First-principles data

According to GGA-PBEsol, cubic SnO2 (Pa-3, #205) has a unit cell volume (Z = 4) of 133.6 Å³. At the GGA-PBEsol level, Na6AsBi (P-6m2) shows a cell volume of 221.5 Å³ and a number of atoms in the cell of 8. According to r²SCAN, Al17O21N3 (P1, #1) has a cell volume of 375.2 Å³ and a number of atoms in the cell of 41. According to r²SCAN, LaMg2TaO6 (P21) has a volume of the conventional unit cell (20 atoms) of 235.8 Å³. According to EAM (force field), the Pd-Fe compound PdFe (R-3m, #166) (remark: not the ground state) has a volume of the conventional unit cell (hexagonal axes) of 161.0 Å³ and a number of atoms in the cell of 12. At the r²SCAN level, the Gd-Ni compound GdNi2 (Fd-3m, #227) shows a unit cell volume (Z = 8) of 365.0 Å³. At the HSE level, Mg7TiO9 (magnesium titanium oxide) (P312, #149) shows a unit cell volume (17 atoms) of 164.9 Å³. According to rVV10, BiAs7Se12 (Pm, #6) has a cell volume (Z = 1) of 527.7 Å³. At the r2SCAN+rVV10 level, wurtzite CdS (P63mc) shows a unit cell volume (Z = 2) of 100.1 Å³ and a volume per atom of 25.02 Å³. According to r2SCAN+rVV10, NaSnP (R3m) has a cell volume V (hexagonal axes, 9 atoms) of 228.0 Å³. According to r2SCAN+rVV10, Ru4YCs3Si2P2 (Cmcm, #63) has a unit cell volume of 3206 Å³ and a number of atoms in the cell of 96. According to revPBE+D3, rock-salt SrO (Fm-3m) has a volume of the unit cell of 137.0 Å³ and a number of atoms in the cell of 8.